Calculated properties

Pd3NiCu2 (space group P4/mmm, tetragonal) by DFT-r2SCAN => net magnetic moment 1.44 μB per formula unit
Ra2Cu(OH)6 (space group P2_1/c, monoclinic) by r2SCAN+U => net moment 1.00 μB/formula unit
pyrochroite H2MnO2 (space group P-3m1, trigonal) by rev-vdW-DF2 (remark: not the ground state) => magnetic moment 5.0 μB per formula unit
MoCrCN (space group R3m, rhombohedral) by DFT-r2SCAN => net moment per formula unit 0.00 μB
Li2AcPuO6 (space group R-3, rhombohedral) by r2SCAN+U => total moment μ_tot 0.00 μB per formula unit
Ti3Cr3CN5 (space group P3m1, trigonal) by DFT-HSE06 (remark: another spin order may be lower) => net magnetic moment 8.61 μB/formula unit
Ca2PaPuO8 (space group Cmmm, orthorhombic) by DFT-r2SCAN => total magnetic moment 1.00 μB/formula unit
In2MoO6 (space group P4_2/mnm, tetragonal) by r2SCAN+U => net magnetic moment 0.00 μB/formula unit
Rh2TeO6 (space group P-31m) by r2SCAN+rVV10 => magnetic moment 0.00 μB/formula unit
Pd6As2P (space group I4/mmm, tetragonal) by BEEF-vdW => net magnetic moment 0.00 μB per formula unit
TlPb2Cl7 (space group C2/m, monoclinic) by r2SCAN+rVV10 => total spin moment 0.00 μB/formula unit
PuO(OH) (space group P2_1/m, monoclinic) by DFT-r2SCAN => magnetic moment per formula unit 0.00 μB
SrZn3Ga (space group I4mm) by DFT-PBEsol => net magnetic moment 0.00 μB/formula unit
NbTcAl (space group Amm2, orthorhombic) by DFT-r2SCAN (remark: the magnetic order is undecided) => total magnetic moment 0.10 μB/formula unit
Fe3Pt3Sb2As (space group P-6) by DFT-PBEsol (remark: another spin order may be lower) => total magnetic moment 7.98 μB/formula unit
layered perovskite Sr2RuO4 by DFT-r2SCAN (remark: the magnetic order is undecided) => magnetic moment 2.00 μB per formula unit
MnBiO4 (space group I4_1/amd, tetragonal) by DFT-PBEsol (remark: other calculations of this phase find no net moment) => net moment 2.00 μB/formula unit
(NO)(BF4) (space group Pnma, orthorhombic) by r2SCAN+rVV10 => net magnetic moment 0.00 μB per formula unit
Li4CdZnIn4Se4S6 (space group C2) by r2SCAN+rVV10 => magnetic moment per formula unit 0.00 μB
CoCu2 (space group Cmcm, orthorhombic) by DFT-HSE06 (remark: other calculations of this phase find no net moment) => total magnetic moment 1.97 μB/formula unit
Sr3CaHf4O12 (space group P4/mmm, tetragonal) by DFT-HSE06 => magnetic moment 0.00 μB per formula unit
MgMnO3 ilmenite by r2SCAN+U => net moment 3.0 μB/formula unit
In2Te2S (space group Imm2, orthorhombic) by DFT-r2SCAN => total spin moment 0.00 μB/formula unit
double perovskite Ba2LuRuO6 by DFT-r2SCAN => total magnetic moment per formula unit 0.00 μB
NaNbOBr4 (space group P1) by rev-vdW-DF2 => total magnetic moment per formula unit 0.00 μB
Cs16IF15 (space group Fm-3m, cubic) by HSEsol => total magnetic moment per formula unit 0.00 μB
Mn3SnGe2 (space group P6/mmm) by DFT-PBEsol (remark: other calculations of this phase find no net moment) => net magnetic moment 5.64 μB/formula unit
BaCd (space group Pm-3m, cubic) by revTPSS => total magnetic moment 0.00 μB/formula unit
NiPt3 (space group Pmmm) by PBEsol+SOC => net magnetic moment 1.01 μB per formula unit
Fe2Rh2Pt5 (space group Fmmm, orthorhombic) by r2SCAN-L => net moment 9.07 μB/formula unit
Sr7CaTi6Ir2O24 (space group P2) by DFT-HSE06 => magnetic moment 0.00 μB/formula unit
K3NiO4 (space group I-42m, tetragonal) by DFT-r2SCAN => total magnetic moment 5.00 μB/formula unit